Ni7Sn (P-6m2), -1.2% biaxial strain parallel to (0001) / PBEsol+DMFT / Sommerfeld constant 94.56 mJ/(mol K²)
Re4Al3 (I4/mmm) / r2SCAN, quasi-harmonic to first order, at constant pressure, with the electrons' part, if any / heat capacity at constant pressure at 300 K (r2SCAN) 158.2 J/(mol K)
RuFe2Al3 (P4/mmm) / PBEsol+DMFT / Sommerfeld constant 30.186 mJ/(mol K²)
Ag2AuSiS4 (I-42m) / DFT (r2SCAN) / E above hull 92 meV/atom / cohesive energy per atom 3.50 eV atom⁻¹ / DOS(E_F) 0.74 per eV per atom / unenhanced Sommerfeld coefficient γ 13.92 mJ/(mol K²) / density 5.49 g/cm^3 / SOC-corrected formation energy -0.293 eV atom⁻¹
Y5NiZn4 (P4/mmm) / DFT (r2SCAN) / E above hull 13 meV/atom / cohesive energy per atom 3.48 eV atom⁻¹ / DOS(E_F) 0.80 per eV per atom / unenhanced Sommerfeld coefficient γ 18.8 mJ/(mol K²) / density 5.80 g/cm^3
Cd2Zn2Te3Se (C2) / r2SCAN+rVV10 / constant-volume heat capacity at 50 K 90.4 J/(mol K) / constant-volume heat capacity at 100 K 152.0 J/(mol K) / constant-volume heat capacity at 200 K 185.6 J/(mol K) / constant-volume heat capacity at 298 K 192.8 J/(mol K) / constant-volume heat capacity at 600 K 197.6 J/(mol K) / constant-volume heat capacity at 1000 K 199.2 J/(mol K)
EuFe2As2 (I4/mmm) / DFT (r2SCAN) / heat capacity C_p at 300 K 121.5 J/(mol K) / mass-specific heat capacity at 300 K 0.294 J/(g K) / electronic part of the specific heat 1.5 J/(mol K)
CuAu2Zn (I4/mmm) / DFT (r2SCAN) / E above hull 0.0 meV/atom / cohesive energy per atom 3.21 eV atom⁻¹ / DOS(E_F) 0.26 per eV per atom / unenhanced Sommerfeld coefficient γ 2.48 mJ/(mol K²) / density 14.46 g/cm^3 / SOC-corrected formation energy -0.160 eV atom⁻¹
ScHf3Zr6 (C2/m) / DFT (r2SCAN) / E above hull 72 meV/atom / cohesive energy per atom 5.68 eV atom⁻¹ / DOS(E_F) 0.91 per eV per atom / unenhanced Sommerfeld coefficient γ 21.5 mJ/(mol K²) / density 8.12 g/cm^3 / SOC-corrected formation energy 0.044 eV atom⁻¹
La2InSbO7 (Imma) / DFT (r2SCAN) / lattice vibrational entropy at 50 K 16 J/(mol K) / lattice vibrational entropy at 100 K 62 J/(mol K) / lattice vibrational entropy at 200 K 157 J/(mol K) / lattice vibrational entropy at 298 K 238 J/(mol K) / lattice vibrational entropy at 600 K 407 J/(mol K) / lattice vibrational entropy at 1000 K 541 J/(mol K)
MgZn2O3 (Imm2) / DFT (r2SCAN) / constant-volume heat capacity at 50 K 18.0 J/(mol K) / constant-volume heat capacity at 100 K 46.2 J/(mol K) / constant-volume heat capacity at 200 K 90.6 J/(mol K) / constant-volume heat capacity at 298 K 115.8 J/(mol K) / constant-volume heat capacity at 600 K 139.8 J/(mol K) / constant-volume heat capacity at 1000 K 145.8 J/(mol K)
PrCoAl4 (Pmma) / DFT (r2SCAN) / E above hull 3 meV/atom / DOS(E_F) 0.24 per eV per atom / unenhanced Sommerfeld coefficient γ 3.36 mJ/(mol K²) / density 4.80 g/cm^3